Simulation summary

compound & symmetry & theory & energy above hull [meV/atom] & cohesive energy [eV/atom] & states at Fermi level [per eV per atom] & unenhanced Sommerfeld coefficient [mJ/(mol K²)] & density [g/cm³] & formation energy with spin-orbit coupling [eV/atom] \\
\hline
HfPd₉Sb₂ & P4/mmm & r²SCAN & 46 & 4.56 & 0.53 & 14.9 & 11.86 & -0.529 \\
Ti₅Sn₃P & P6₃/mcm & r²SCAN & 0.0 & 4.73 & 0.56 & 11.97 & 6.50 & -0.666 \\